Computed values

PdAuIn2 (space group Fm-3m); PBEsol; volume of the conventional unit cell (16 atoms): 292.4 Å³; volume per atom: 18.27 Å³
Ta2MoO8 (space group Cmmm); LDA; volume of the conventional unit cell (22 atoms): 296.7 Å³
Ge$_2$BiSbSe$_5$ (space group No. 8); r²SCAN; volume of the conventional unit cell (18 atoms): 496.2 Å³
Nb2Re (space group Fmmm); MACE-MPA-0 (machine-learned potential); volume of the conventional unit cell: 203.5 Å³; number of formula units Z: 4
SnPd$_2$Lu$_2$ (space group No. 127); PBEsol; volume of the conventional unit cell: 203.4 Å³; number of formula units Z: 2
Ga12SbAs2P9 (space group P31m); r2SCAN+rVV10; volume of the conventional unit cell (24 atoms): 505.9 Å³
UTl$_3$Ge$_2$Se$_6$ (space group No. 12); r2SCAN+rVV10; volume of the conventional unit cell (Z = 2): 655.7 Å³
MoWS$_2$Se$_2$ (space group No. 6); MACE-MPA-0+D3(BJ) (machine-learned potential); volume of the conventional unit cell (6 atoms): 112.7 Å³
cubic CdCsCl$_3$; r²SCAN; volume of the conventional unit cell (Z = 1): 144.8 Å³
LaCuO3 (space group Pnma); r²SCAN; volume of the conventional unit cell: 252.2 Å³; number of atoms in the cell: 20
Cd3Ge2Te3Se2 (space group R3m); r2SCAN+rVV10; volume of the conventional unit cell (hexagonal axes, 30 atoms): 870.6 Å³
SrS$_2$O$_7$ (space group No. 205); r²SCAN; volume of the conventional unit cell (40 atoms): 782.4 Å³